{"compound": "Cu3PdY3", "space_group": "Imm2", "method": "r2SCAN", "states at the Fermi level [per eV per atom]": 0.71}
{"compound": "Ta11Ni2Se8", "space_group": "Pnnm", "method": "r2SCAN", "states at the Fermi level [per eV per atom]": 0.66}